Task: estimate the HLE17 result for trigonal ordered AgGaS$_{1.5}$Te$_{0.5}$ (space group P3m1, No. 156) (on the lattice of In2Ga2S3Te).
Answer: density of states within about 0.2 eV of the Fermi level 0.516 states/eV per atom

Q: What does DFT (PBEsol) give for Bi₂PbCd (space group I4̄2d, No. 122)?
A: The density of states within about 0.2 eV of the Fermi level is 0.213 states/eV per atom.

Q: What does r2SCAN+rVV10 give for orthorhombic Ge$_2$Te (space group Cmcm, No. 63)?
A: The density of states within about 0.2 eV of the Fermi level is 0.110 states/eV per atom.

Q: What does DFT (r2SCAN) give for hexagonal TaTi$_2$C (tantalum titanium carbide) (space group P6$_3$/mmc, No. 194) (on the lattice of TaMo2C)?
A: The density of states within about 0.2 eV of the Fermi level is 0.806 states/eV per atom.